Rh(001) coating on lithium niobate-structured LiNbO₃(112̄0) by r2SCAN+rVV10 with HSE06 band edges → electron barrier height 1.32 eV
Cu1 La1 S3 Sr1 (Cmcm) by r²SCAN → crystallographic density Dx 4.49 g/cm3
P63/mmc C(0001) on P-3c1 Mg4Ta2O9(0001) by r2SCAN+rVV10 with HSE06 band edges (remark: this method failed a lab check: a barrier's change between two metals on one substrate) → electron barrier height 4.22 eV, hole barrier height 1.67 eV
Al4 Ge1 O8 (C2/m), uniaxially strained by -2% along [100] by r²SCAN (remark: without LO-TO splitting) → highest-frequency Γ mode without LO–TO splitting 909 cm-1
Cu1 Ir3 Sb4 Sr2 (P4̄m2) by r²SCAN → average Sr Bader charge 1.42 e, average Ir Bader charge -1.18 e, average Cu Bader charge -0.03 e, average Sb Bader charge 0.18 e
Sr2InTaO6 (I4/m), Mg on In's site, in the growth that favours it most by r2SCAN with HSE06 band edges (remark: further charges may be stable; The perfect crystal gains by a distortion that a defect or a carrier set off in another calculation, so it is probably unstable at 0 K, and these numbers are for the undistorted form) → E_form at the VBM (q = -1) 2.21 eV
C1 Mg2 Rh6 (Fm3̄m) by PET-MAD-S 1.6 (machine-learned potential) → polycrystalline shear modulus in the Voigt-Reuss-Hill approximation 89.95 GPa, VRH-averaged elastic modulus E 234.8 GPa, stiffness matrix element C11 283.6 GPa, stiffness matrix element C12 159.5 GPa, stiffness matrix element C44 115.4 GPa, Poisson's ratio νH in the Hill approximation 0.305
Al1 Ca1 Rh1 Zr1 (F4̄3m) by PBEsol → lowest zone-center optical phonon frequency (negative if imaginary) 149.3 cm-1
Au2 Bi4 La1 Y1 (P4mm) by r2SCAN+rVV10 → average La Bader charge 1.47 e, average Y Bader charge 1.69 e, average Au Bader charge -0.77 e, average Bi Bader charge -0.40 e
As1 Au1 Te4 (C2/m), under 6 GPa pressure by HSE06 → DOS within ~0.2 eV of EF 0.418 states/eV per atom
glassy tin gallium zinc silicon oxide (Sn₀.₃₄Ga₀.₂₈Zn₀.₂₆Si₀.₁₂O₁.₆) by r2SCAN+rVV10 (remark: a learned potential made the glass) → high-frequency relative permittivity (ε∞) 3.70, total static dielectric constant 13.4
C2 Co1 Er1 (Amm2) by r²SCAN (remark: without LO-TO splitting) → highest-frequency Γ mode without LO–TO splitting 1330 cm-1